With DFT (r2SCAN), we obtain for GaRhCoHf (F-43m, no. 216) an energy above hull of 14 meV/atom, a cohesive energy of 5.55 eV/atom, a states at Fermi level of 0.28 per eV per atom, an unenhanced Sommerfeld coefficient of 2.64 mJ/(mol K²), a density of 11.65 g/cm³ and a formation energy with spin-orbit coupling of -0.707 eV/atom.
With DFT (r2SCAN), we obtain for InRhY<sub>2</sub> (P4/mmm, no. 123) an energy above hull of 44 meV/atom, a cohesive energy of 4.76 eV/atom, a states at Fermi level of 0.55 per eV per atom, an unenhanced Sommerfeld coefficient of 5.16 mJ/(mol K²) and a density of 7.03 g/cm³.
With DFT (r2SCAN), we obtain for Li5UO6 (C2/m) an energy above hull of 70 meV/atom, a cohesive energy of 4.98 eV/atom, a states at Fermi level of 0.42 per eV per atom, an unenhanced Sommerfeld coefficient of 11.8 mJ/(mol K²), a density of 5.33 g/cm³ and a formation energy with spin-orbit coupling of -2.495 eV/atom.
With DFT (r2SCAN), we obtain for Au<sub>4</sub>Ti<sub>3</sub> (I4/mmm, no. 139) an energy above hull of 8 meV/atom, a cohesive energy of 4.44 eV/atom, a states at Fermi level of 0.49 per eV per atom, an unenhanced Sommerfeld coefficient of 8.12 mJ/(mol K²), a density of 13.11 g/cm³ and a formation energy with spin-orbit coupling of -0.505 eV/atom.
With DFT (r2SCAN), we obtain for Zr2V4Co3C3 (C2/c) an energy above hull of 28 meV/atom, a cohesive energy of 6.09 eV/atom, a states at Fermi level of 0.42 per eV per atom, an unenhanced Sommerfeld coefficient of 11.9 mJ/(mol K²) and a density of 6.90 g/cm³.
Calculations on GaAu<sub>6</sub>Ba<sub>2</sub>Si<sub>2</sub> (R-3m, no. 166) with DFT (r2SCAN) yield an energy above hull of 83 meV/atom, a cohesive energy of 3.84 eV/atom, a states at Fermi level of 0.35 per eV per atom, an unenhanced Sommerfeld coefficient of 9.1 mJ/(mol K²), a density of 9.53 g/cm³ and a formation energy with spin-orbit coupling of -0.501 eV/atom.
Calculations on Ir<sub>5</sub>Nb (Cmmm, no. 65) with DFT (r2SCAN) yield an energy above hull of 40 meV/atom, a cohesive energy of 7.43 eV/atom, a states at Fermi level of 0.57 per eV per atom, an unenhanced Sommerfeld coefficient of 8.04 mJ/(mol K²), a density of 19.9 g/cm³ and a formation energy with spin-orbit coupling of -0.414 eV/atom.
Calculations on ThTiSi3 (P63/mmc) with DFT (r2SCAN) yield an energy above hull of 0.0 meV/atom, a cohesive energy of 5.63 eV/atom, a states at Fermi level of 0.53 per eV per atom, an unenhanced Sommerfeld coefficient of 6.20 mJ/(mol K²), a density of 6.51 g/cm³ and a formation energy with spin-orbit coupling of -0.703 eV/atom.
With DFT (r2SCAN), we obtain for Ag4Ga2Al3 (P3m1) an energy above hull of 77 meV/atom, a cohesive energy of 3.06 eV/atom, a states at Fermi level of 0.31 per eV per atom, an unenhanced Sommerfeld coefficient of 6.57 mJ/(mol K²) and a density of 7.10 g/cm³.
Calculations on Au<sub>4</sub>PtPd (Amm2, no. 38) with DFT (r2SCAN) yield an energy above hull of 52 meV/atom, a cohesive energy of 3.92 eV/atom, a states at Fermi level of 0.31 per eV per atom, an unenhanced Sommerfeld coefficient of 4.44 mJ/(mol K²), a density of 18.05 g/cm³ and a formation energy with spin-orbit coupling of -0.019 eV/atom.
Calculations on Sn<sub>5</sub>GaAu<sub>4</sub> (Immm, no. 71) with DFT (r2SCAN) yield an energy above hull of 73 meV/atom, a cohesive energy of 3.35 eV/atom, a states at Fermi level of 0.38 per eV per atom, an unenhanced Sommerfeld coefficient of 9.0 mJ/(mol K²), a density of 9.74 g/cm³ and a formation energy with spin-orbit coupling of -0.075 eV/atom.
Calculations on TaHf<sub>3</sub>Ca<sub>3</sub>N<sub>8</sub> (R-3m, no. 166) with DFT (r2SCAN) yield an energy above hull of 111 meV/atom, a cohesive energy of 6.35 eV/atom, a states at Fermi level of 0.22 per eV per atom, an unenhanced Sommerfeld coefficient of 7.8 mJ/(mol K²), a density of 7.76 g/cm³ and a formation energy with spin-orbit coupling of -1.571 eV/atom.
Calculations on beta-nickel diarsenide (NiAs2) with DFT (r2SCAN) yield an energy above hull of 0.0 meV/atom, a cohesive energy of 3.74 eV/atom, a states at Fermi level of 0.39 per eV per atom, an unenhanced Sommerfeld coefficient of 2.76 mJ/(mol K²) and a density of 7.10 g/cm³. Experimentally, it has a density of 7.1 g/cm³ (rammelsbergite, specific gravity).
Calculations on Y3Pd2Al4 (C2/m) with DFT (r2SCAN) yield an energy above hull of 65 meV/atom, a cohesive energy of 4.63 eV/atom, a states at Fermi level of 0.36 per eV per atom, an unenhanced Sommerfeld coefficient of 7.65 mJ/(mol K²) and a density of 5.22 g/cm³.
Calculations on Cu<sub>2</sub>Pd<sub>2</sub>P (Ccc2, no. 37) with DFT (r2SCAN) yield an energy above hull of 6 meV/atom, a cohesive energy of 4.17 eV/atom, a states at Fermi level of 0.35 per eV per atom, an unenhanced Sommerfeld coefficient of 4.15 mJ/(mol K²) and a density of 9.08 g/cm³.
Calculations on GaIrCoV (F-43m, no. 216) with DFT (r2SCAN) yield an energy above hull of 0.0 meV/atom, a cohesive energy of 5.32 eV/atom, a states at Fermi level of 0.15 per eV per atom, an unenhanced Sommerfeld coefficient of 1.44 mJ/(mol K²), a density of 11.84 g/cm³ and a formation energy with spin-orbit coupling of -0.471 eV/atom.
With DFT (r2SCAN), we obtain for ZnAgPtMg (F-43m, no. 216) an energy above hull of 44 meV/atom, a cohesive energy of 3.40 eV/atom, a states at Fermi level of 0.30 per eV per atom, an unenhanced Sommerfeld coefficient of 2.80 mJ/(mol K²), a density of 10.49 g/cm³ and a formation energy with spin-orbit coupling of -0.447 eV/atom.
Calculations on rhodium disulfide (RhS<sub>2</sub>) (Pa-3, no. 205) with DFT (r2SCAN) yield an energy above hull of 91 meV/atom, a cohesive energy of 4.26 eV/atom, a states at Fermi level of 0.55 per eV per atom, an unenhanced Sommerfeld coefficient of 3.90 mJ/(mol K²) and a density of 5.87 g/cm³.
Calculations on Y2Ta2GeSi (P4mm) with DFT (r2SCAN) yield an energy above hull of 45 meV/atom, a cohesive energy of 6.14 eV/atom, a states at Fermi level of 0.31 per eV per atom, an unenhanced Sommerfeld coefficient of 4.38 mJ/(mol K²), a density of 8.48 g/cm³ and a formation energy with spin-orbit coupling of -0.689 eV/atom.
With DFT (r2SCAN), we obtain for In<sub>4</sub>Mg<sub>5</sub> (P6<sub>3</sub>/mcm, no. 193) an energy above hull of 53 meV/atom, a cohesive energy of 2.10 eV/atom, a states at Fermi level of 0.37 per eV per atom, an unenhanced Sommerfeld coefficient of 7.83 mJ/(mol K²) and a density of 4.63 g/cm³.
Calculations on MnFeZn (I4mm) with DFT (r2SCAN) yield an energy above hull of 79 meV/atom, a cohesive energy of 3.12 eV/atom, a states at Fermi level of 0.42 per eV per atom, an unenhanced Sommerfeld coefficient of 3.00 mJ/(mol K²) and a density of 7.32 g/cm³.
With DFT (r2SCAN), we obtain for CuZr<sub>6</sub>Se<sub>2</sub> (P-62m, no. 189) an energy above hull of 23 meV/atom, a cohesive energy of 5.52 eV/atom, a states at Fermi level of 0.46 per eV per atom, an unenhanced Sommerfeld coefficient of 9.63 mJ/(mol K²) and a density of 7.20 g/cm³.
With DFT (r2SCAN), we obtain for ordered ZrCuSiAs<sub>0.5</sub>P<sub>0.5</sub> (P4mm, no. 99) an energy above hull of 45 meV/atom, a cohesive energy of 5.07 eV/atom, a states at Fermi level of 0.15 per eV per atom, an unenhanced Sommerfeld coefficient of 1.36 mJ/(mol K²) and a density of 6.24 g/cm³.
Calculations on NbCrB3 (Cmcm) with DFT (r2SCAN) yield an energy above hull of 4 meV/atom, a cohesive energy of 6.32 eV/atom, a states at Fermi level of 0.36 per eV per atom, an unenhanced Sommerfeld coefficient of 4.20 mJ/(mol K²) and a density of 6.48 g/cm³.
With DFT (r2SCAN), we obtain for MgHf3Zr4N8 (R-3m) an energy above hull of 36 meV/atom, a cohesive energy of 6.97 eV/atom, a states at Fermi level of 0.27 per eV per atom, an unenhanced Sommerfeld coefficient of 10.2 mJ/(mol K²), a density of 9.21 g/cm³ and a formation energy with spin-orbit coupling of -1.856 eV/atom.
With DFT (r2SCAN), we obtain for Au3SnSb2 (I4/mmm) an energy above hull of 18 meV/atom, a cohesive energy of 3.16 eV/atom, a states at Fermi level of 0.34 per eV per atom, an unenhanced Sommerfeld coefficient of 4.86 mJ/(mol K²), a density of 11.31 g/cm³ and a formation energy with spin-orbit coupling of -0.056 eV/atom.
With DFT (r2SCAN), we obtain for Mg2CuAuSb2 (Pm, #6) an energy above hull of 4 meV/atom, a cohesive energy of 3.04 eV/atom, a states at Fermi level of 0.09 per eV per atom, an unenhanced Sommerfeld coefficient of 1.20 mJ/(mol K²), a density of 7.20 g/cm³ and a formation energy with spin-orbit coupling of -0.413 eV/atom.
Calculations on Hf<sub>3</sub>CSb (Cmcm, no. 63) with DFT (r2SCAN) yield an energy above hull of 0.0 meV/atom, a cohesive energy of 6.64 eV/atom, a states at Fermi level of 0.40 per eV per atom, an unenhanced Sommerfeld coefficient of 4.70 mJ/(mol K²), a density of 12.36 g/cm³ and a formation energy with spin-orbit coupling of -0.796 eV/atom.
Calculations on ordered PdSe<sub>0.5</sub>S<sub>0.5</sub> (P-4m2, no. 115) with DFT (r2SCAN) yield an energy above hull of 35 meV/atom, a cohesive energy of 3.82 eV/atom, a states at Fermi level of 0.15 per eV per atom, an unenhanced Sommerfeld coefficient of 0.70 mJ/(mol K²) and a density of 6.62 g/cm³.
Calculations on WVNb<sub>6</sub> (Amm2, no. 38) with DFT (r2SCAN) yield an energy above hull of 38 meV/atom, a cohesive energy of 6.40 eV/atom, a states at Fermi level of 0.97 per eV per atom, an unenhanced Sommerfeld coefficient of 18.32 mJ/(mol K²), a density of 9.51 g/cm³ and a formation energy with spin-orbit coupling of 0.009 eV/atom.
Calculations on CuRhCa<sub>2</sub>N (P4/mmm, no. 123) with DFT (r2SCAN) yield an energy above hull of 127 meV/atom, a cohesive energy of 4.14 eV/atom, a states at Fermi level of 0.38 per eV per atom, an unenhanced Sommerfeld coefficient of 4.45 mJ/(mol K²) and a density of 4.68 g/cm³.
Calculations on Sc<sub>6</sub>Ge<sub>2</sub>PTe<sub>3</sub> (C2/m, no. 12) with DFT (r2SCAN) yield an energy above hull of 18 meV/atom, a cohesive energy of 4.83 eV/atom, a states at Fermi level of 0.24 per eV per atom, an unenhanced Sommerfeld coefficient of 6.8 mJ/(mol K²), a density of 5.01 g/cm³ and a formation energy with spin-orbit coupling of -1.319 eV/atom.